Calculated properties

- tantalum nitride (100) contact to 1L-PbI2: r²SCAN+rVV10 (remark: the sheet didn't stay whole) work function Φ of the contact 3.10 eV